{"formula": "Ho2ReC2 (holmium rhenium carbide)", "sg": "#62", "xc": "r²SCAN", "Im ε_inter at ħω = 0.5 eV": 25, "Im ε_inter at ħω = 0.75 eV": 20, "Im ε_inter at ħω = 1 eV": 16, "Im ε_inter at ħω = 1.25 eV": 15, "Im ε_inter at ħω = 1.5 eV": 19, "Im ε_inter at ħω = 2 eV": 14}
{"formula": "EuNpP2", "sg": "R-3m", "xc": "r²SCAN", "Im ε_inter at ħω = 1.25 eV": 8.3, "Im ε_inter at ħω = 1.5 eV": 8.9, "Im ε_inter at ħω = 2 eV": 8.7}
{"formula": "Cr4InAlC2", "sg": "P-6m2", "xc": "r²SCAN", "Im ε_inter at ħω = 0.5 eV": 27, "Im ε_inter at ħω = 0.75 eV": 34, "Im ε_inter at ħω = 1 eV": 37, "Im ε_inter at ħω = 1.25 eV": 32, "Im ε_inter at ħω = 1.5 eV": 25, "Im ε_inter at ħω = 2 eV": 24}
{"formula": "CaLaInGa intermetallic", "sg": "#216", "xc": "r²SCAN", "Im ε_inter at ħω = 0.5 eV": 14, "Im ε_inter at ħω = 0.75 eV": 19, "Im ε_inter at ħω = 1 eV": 16, "Im ε_inter at ħω = 1.25 eV": 21, "Im ε_inter at ħω = 1.5 eV": 23, "Im ε_inter at ħω = 2 eV": 31}
{"formula": "α-ZrSb2", "xc": "r²SCAN", "Im ε_inter at ħω = 3 eV": 20, "Im ε_inter at ħω = 5 eV": 11}
{"formula": "WCo7 intermetallic", "sg": "#187", "xc": "r²SCAN", "Im ε_inter at ħω = 3 eV": 26, "Im ε_inter at ħω = 5 eV": 7.5}
{"formula": "AuSbAs", "sg": "#198", "xc": "r²SCAN", "Im ε_inter at ħω = 3 eV": 22, "Im ε_inter at ħω = 5 eV": 5.9}
{"formula": "Y4Au3Ga intermetallic", "sg": "#25", "xc": "r²SCAN", "Im ε_inter at ħω = 0.5 eV": 71, "Im ε_inter at ħω = 0.75 eV": 45, "Im ε_inter at ħω = 1 eV": 30, "Im ε_inter at ħω = 1.25 eV": 30, "Im ε_inter at ħω = 1.5 eV": 24, "Im ε_inter at ħω = 2 eV": 14}
{"formula": "Y6Pd2Ag intermetallic", "sg": "#71", "xc": "r²SCAN", "Im ε_inter at ħω = 0.5 eV": 57, "Im ε_inter at ħω = 0.75 eV": 48, "Im ε_inter at ħω = 1 eV": 41, "Im ε_inter at ħω = 1.25 eV": 32, "Im ε_inter at ħω = 1.5 eV": 24, "Im ε_inter at ħω = 2 eV": 18}
{"formula": "Pd2CuAu3In3 intermetallic", "sg": "#189", "xc": "r²SCAN", "Im ε_inter at ħω = 3 eV": 10, "Im ε_inter at ħω = 5 eV": 6.4}
{"formula": "CaY2CBi", "sg": "#123", "xc": "r²SCAN", "Im ε_inter at ħω = 3 eV": 11, "Im ε_inter at ħω = 5 eV": 9.5}
{"formula": "La2TiPd9", "sg": "P4/mmm", "xc": "r²SCAN", "Im ε_inter at ħω = 0.5 eV": 23, "Im ε_inter at ħω = 0.75 eV": 9.1, "Im ε_inter at ħω = 1 eV": 9.5, "Im ε_inter at ħω = 1.25 eV": 18, "Im ε_inter at ħω = 1.5 eV": 25, "Im ε_inter at ħω = 2 eV": 23}
{"formula": "Y3Pt2CuIn3 intermetallic", "sg": "#189", "xc": "r²SCAN", "Im ε_inter at ħω = 3 eV": 13, "Im ε_inter at ħω = 5 eV": 7.3}
{"formula": "Sc3IrGa2AlGe2", "sg": "#38", "xc": "r²SCAN", "Im ε_inter at ħω = 3 eV": 20, "Im ε_inter at ħω = 5 eV": 10}
{"formula": "Rh4ZnAl5 intermetallic", "sg": "#123", "xc": "r²SCAN", "Im ε_inter at ħω = 0.5 eV": 63, "Im ε_inter at ħω = 0.75 eV": 35, "Im ε_inter at ħω = 1 eV": 28, "Im ε_inter at ħω = 1.25 eV": 29, "Im ε_inter at ħω = 1.5 eV": 24, "Im ε_inter at ħω = 2 eV": 18}
{"formula": "Sc6Rh5 intermetallic", "sg": "#71", "xc": "r²SCAN", "Im ε_inter at ħω = 0.5 eV": 79, "Im ε_inter at ħω = 0.75 eV": 59, "Im ε_inter at ħω = 1 eV": 43, "Im ε_inter at ħω = 1.25 eV": 32, "Im ε_inter at ħω = 1.5 eV": 20, "Im ε_inter at ħω = 2 eV": 9.9}
{"formula": "CaPtGeSi2", "sg": "#107", "xc": "r²SCAN", "Im ε_inter at ħω = 3 eV": 17, "Im ε_inter at ħω = 5 eV": 7.7}
{"formula": "MgAg4Ga3 intermetallic", "sg": "#12", "xc": "r²SCAN", "Im ε_inter at ħω = 3 eV": 7.6, "Im ε_inter at ħω = 5 eV": 3.6}
{"formula": "Ag2AuIn", "sg": "F-43m", "xc": "r²SCAN", "Im ε_inter at ħω = 3 eV": 10, "Im ε_inter at ħω = 5 eV": 3.3}
{"formula": "PtZnSi (platinum zinc silicide)", "sg": "#62", "xc": "r²SCAN", "Im ε_inter at ħω = 3 eV": 10, "Im ε_inter at ħω = 5 eV": 8.8}
{"formula": "La6Mg5Sb", "sg": "Cmmm", "xc": "r²SCAN", "Im ε_inter at ħω = 3 eV": 10, "Im ε_inter at ħω = 5 eV": 4.7}
{"formula": "La2SbTe", "sg": "#166", "xc": "r2SCAN+rVV10", "Im ε_inter at ħω = 3 eV": 8.3, "Im ε_inter at ħω = 5 eV": 9.2}
{"formula": "Y3Co2Ge7 (yttrium cobalt germanide)", "sg": "#65", "xc": "r²SCAN", "Im ε_inter at ħω = 0.5 eV": 52, "Im ε_inter at ħω = 0.75 eV": 30, "Im ε_inter at ħω = 1 eV": 27, "Im ε_inter at ħω = 1.25 eV": 25, "Im ε_inter at ħω = 1.5 eV": 25, "Im ε_inter at ħω = 2 eV": 23}
{"formula": "Sr2Ca6IrAu intermetallic", "sg": "#225", "xc": "r²SCAN", "Im ε_inter at ħω = 0.5 eV": 38, "Im ε_inter at ħω = 0.75 eV": 43, "Im ε_inter at ħω = 1 eV": 34, "Im ε_inter at ħω = 1.25 eV": 17, "Im ε_inter at ħω = 1.5 eV": 9.9, "Im ε_inter at ħω = 2 eV": 7.1}